Calculated properties

compound	space group	theory	result
thallium copper iron selenide TlCuFeSe2	I-4m2	DFT (r2SCAN)	n-type DOS effective mass 2.6 m₀; conduction band effective density of states N_c at 300 K 1.1e+20 per cm³; spacing of the two lowest conduction bands in the spin channel of the CBM 0.28 eV; m_h 1.7 m₀; valence band DOS mass 1.8 m₀; valence-band effective DOS at 300 K 6.1e+19 per cm³
beta-CrSr2O4	Pna21	r²SCAN+U	n-type DOS effective mass 17 m₀; conduction band effective density of states N_c at 300 K 1.8e+21 per cm³; spacing of the two lowest conduction bands in the spin channel of the CBM 0.00 eV; m_h 16 m₀; valence band DOS mass 13 m₀; valence-band effective DOS at 300 K 1.1e+21 per cm³
Y4N2Te2Se	C2/m	DFT (r2SCAN)	n-type DOS effective mass 1.0 m₀; conduction band effective density of states N_c at 300 K 2.5e+19 per cm³; energy separation to the next conduction band 1.47 eV; m_h 0.36 m₀; valence band DOS mass 0.97 m₀; valence-band effective DOS at 300 K 2.4e+19 per cm³
KLiTmF5	P21/c	DFT (r2SCAN)	n-type DOS effective mass 0.61 m₀; conduction band effective density of states N_c at 300 K 1.2e+19 per cm³; energy separation to the next conduction band 0.87 eV
C14H6S4	C2/c	r²SCAN+rVV10	n-type DOS effective mass 4.8 m₀; conduction band effective density of states N_c at 300 K 2.7e+20 per cm³; energy separation to the next conduction band 0.01 eV; m_h 2.4 m₀; valence band DOS mass 5.6 m₀; valence-band effective DOS at 300 K 3.3e+20 per cm³
cesium potassium tantalum oxide CsK2TaO4	I-42m	DFT (r2SCAN)	n-type DOS effective mass 0.53 m₀; conduction band effective density of states N_c at 300 K 9.7e+18 per cm³; energy separation to the next conduction band 2.01 eV; m_h 10 m₀; valence band DOS mass 16 m₀; valence-band effective DOS at 300 K 1.5e+21 per cm³
lithium technetium fluoride Li2TcF6	P-31m	DFT (r2SCAN)	n-type DOS effective mass 38 m₀; conduction band effective density of states N_c at 300 K 5.9e+21 per cm³; spacing of the two lowest conduction bands in the spin channel of the CBM 0.00 eV; valence band DOS mass 28 m₀; valence-band effective DOS at 300 K 3.8e+21 per cm³; ΔE to next VB (same spin) 0.00 eV
aluminum selenide AlSe	R-3m	r²SCAN+rVV10	n-type DOS effective mass 1.1 m₀; conduction band effective density of states N_c at 300 K 2.7e+19 per cm³; energy separation to the next conduction band 1.15 eV; m_h 0.54 m₀; valence band DOS mass 1.4 m₀; valence-band effective DOS at 300 K 4.1e+19 per cm³